DFT results

At the r²SCAN+DMFT at 600 K with a fixed double counting level, LaNiAl6 (space group P4/mmm) shows a smaller of the magnetic-ion shares of the valence and conduction band edge states in DMFT, taken as 0 when no gap exists or a wide band sets it of 0.00 %.
At the r²SCAN+U level, Ni17O24 (space group No. 10) shows a density of 5.56 g/cm³ and a formation energy with respect to competing phases of 61 meV per atom.
At the r²SCAN+rVV10 shifted to the HSE06 gap level, tetradymite (Bi14S8Te13) (space group No. 148) shows a static refractive index n(0) of 4.28, an optical dielectric constant of 18.3, a refractive index at 589 nm of 6.06, a long-wavelength birefringence of 0.262, a 589 nm birefringence of 0.720 and a threshold energy for direct absorption of 1 per micrometer of 1.21 eV.
At the r²SCAN level, CuTa2Te4 (space group No. 6) shows an imaginary dielectric function ε2 (interband only) at 3 eV of 10 and an imaginary dielectric function ε2 (interband only) at 5 eV of 12.
At the SCAN level, ZrAl2 (space group P6/mmm) (-4.5% uniaxial strain along [1-100]) shows a mean atomic volume of 17.5 Å³ per atom.
At the DD-RSH-CAM level, C on Zr's site in HfZrO4 (space group Cmmm) shows a ZPL (e⁻ capture at q = +1) of 4.65 eV, a Franck-Condon shift dFC for capture of an electron by a center of charge +1 of 1.85 eV, a luminescence band maximum for radiative capture of an electron by the defect with charge +1 of 2.80 eV and a luminescence band width at 300 K for capture of an electron by the defect with charge +1 of 0.85 eV.
At the r²SCAN with HSE06 band edges level, O vacancy in SrBiO2Br (space group Cmcm) (remark: further charges may be stable) shows a (+2/0) level relative to the valence band maximum of 2.06 eV, a (+2/0) level's depth below the conduction band minimum of 2.19 eV, a (0/-1) level relative to the valence band maximum of 3.91 eV and a (0/-1) level's depth below the conduction band minimum of 0.34 eV.
At the r²SCAN level, CaMnHf2N4 (space group Cmcm) shows a density of states at the Fermi level with spin-orbit coupling of 0.05 per eV per atom and an atomisation energy per atom including spin-orbit effects of 6.06 eV atom⁻¹.
At the r²SCAN with spin–orbit coupling level, holes in NbRhSi (space group Pnma) (remark: The undoped crystal's own electrons and holes change the coefficient by 10 μV/K or more up to 10²¹ per cm³ at 300 K, up to 10²¹ at 600 K and up to 10²¹ at 900 K, and the second set's often at heavier doping and lower temperature too. Those values hang on the overlap, and on giving electrons and holes the same relaxation time. HSE06 gives these bands no gap) shows a Seebeck coefficient at 300 K and a carrier concentration of 1e+18 cm⁻³ of 11 μV/K, a Seebeck coefficient at 300 K and a carrier concentration of 1e+19 cm⁻³ of 11 μV/K, a Seebeck coefficient at 300 K and a carrier concentration of 1e+20 cm⁻³ of 12 μV/K and a Seebeck coefficient at 300 K and a carrier concentration of 1e+21 cm⁻³ of 9 μV/K.
At the r²SCAN level, Ba4S3Te (space group No. 221) shows a formation energy per atom of -2.28 eV atom⁻¹.
According to HSE, C26H36B10O8 (space group No. 2) has a theoretical minimum vertical gap between the valence and conduction bands of 4.54 eV and a theoretical Eg^SOC of 4.44 eV.
At the r²SCAN+rVV10 level, two-layer VSe2 shows an interlayer normal stiffness of 62.2 GPa/nm and an interlayer gap between outermost atomic planes of 3.08 Å.
At the HISS level, CaKO4RbSn (space group No. 10) shows a theoretical direct gap Eg,dir of 4.705 eV.
At the r²SCAN level, Er2Pd2Te2Y5 (space group No. 44) shows a mean atomic volume of 27.2 Å³ per atom.
At the r²SCAN level, Na3In3IrO8 (space group R-3m) shows an absolute difference between majority- and minority-spin VBM energies of 0.25 eV and a fully spin-polarised energy range at the bottom of the conduction band of 1.42 eV.
At the HISS level, a 2D form of H2O6P2Zr (space group No. 147) (2-layer slab) shows an electron band mass of 0.93 m_e.